We ran DFT-r2SCAN on CaMg2PtAl3Ge2 (Amm2, No. 38) and found that its volume-normalized absorption cross section of a small nanosphere in water (400–700 nm) is 10 μm²/μm³ and its volume-normalized absorption cross section of a small nanosphere in water (700–1350 nm) is 4.3 μm²/μm³.

We ran DFT-HSE06 on Li4PaS4 (C2/m, No. 12) and found that its theoretical minimum direct band gap is 2.49 eV.

When Bi3AsSe2 (C2/c, No. 15) is calculated with r2SCAN+rVV10, the ħω_p (intraband, unscreened) is 6.57 eV, the lowest unscreened intraband plasma energy over electric-field directions is 4.98 eV, the energy of the lowest plasmon mode is 6.42 eV, the −Re(ε)/Im(ε) at a wavelength of 633 nm is 0.48, the solar absorptivity of the opaque material is 24 % and the fraction of daylight transmitted by a 10-nm-thick film is 11 %.

We ran DFT-r2SCAN on Au7Sb (C2/m, No. 12) and found that its elastic constant C46 is 6.3 GPa.